We ran DFT-PBEsol on La2RhGa (space group P4/mmm) and found that its min. optical phonon freq. at Γ (imag. as negative) is 54.42 cm-1.